Simulation summary

HgLaMg2P3 in P63/mmc was studied in CAM-B3LYP, where its volume of the conventional unit cell equals 338.5 Å³ and its number of atoms in the cell equals 14. PtPdBa2S12 in P-1 was studied in DFT-r2SCAN, where its volume of the conventional unit cell equals 479.8 Å³ and its number of atoms in the cell equals 16. TiZr2SiO8 in Imm2 was studied in MACE-MPA-0 (machine-learned potential), where its volume of the conventional unit cell (Z = 2) equals 270.5 Å³. Within PET-OMat-S+D3(BJ) (machine-learned potential), AlB3N4 in Imm2 is found to have a volume of the conventional unit cell of 169.9 Å³, a number of atoms in the cell of 16 and a volume per atom of 10.62 Å³. Within SevenNet-l3i5 (machine-learned potential), Li2HOCl in Pnma is found to have a volume of the conventional unit cell (Z = 4) of 306.9 Å³. xenon (Xe) in Im-3m was studied in PBEsol+D3(BJ), where its volume of the conventional unit cell equals 111.6 Å³ and its number of atoms in the cell equals 2. Within DFT (LDA), BiMgS2I in C2/m is found to have a volume of the conventional unit cell (Z = 4) of 493.7 Å³. Within DFT-PBEsol, zinc silicon nitride (ZnSiN2) in R-3m is found to have a volume of the conventional unit cell (hexagonal axes) of 102.4 Å³ and a number of atoms in the cell of 12. ZnCdMgO3 in Cmc21 was studied in DFT-r2SCAN, where its volume of the conventional unit cell equals 1188 Å³ and its number of atoms in the cell equals 96. Within DFT-PBEsol, AlAuSTe in I212121 is found to have a volume of the conventional unit cell of 394.8 Å³ and a number of formula units Z of 4. cubic barium zirconate in Pm-3m was studied in PBE0, where its volume of the conventional unit cell (Z = 1) equals 73.70 Å³. SnAg2Cu2 in R-3m was studied in vdW-DF-cx, where its volume of the conventional unit cell (hexagonal axes, 15 atoms) equals 236.8 Å³ and its volume per atom equals 15.79 Å³. CuIr2 in I4/mcm was studied in DFT-PBEsol, where its volume of the conventional unit cell (12 atoms) equals 161.6 Å³ and its volume per atom equals 13.46 Å³. Ge2ZrNbO6 in Amm2 was studied in DFT-PBE, where its volume of the conventional unit cell (20 atoms) equals 282.6 Å³. Fe2Co4AlSi in P4/nmm was studied in DFT-r2SCAN, where its volume of the conventional unit cell (Z = 2) equals 178.2 Å³. Bi2Zn2KCs in P-3m1 was studied in DFT-PBEsol, where its volume of the conventional unit cell equals 212.3 Å³ and its number of formula units Z equals 1.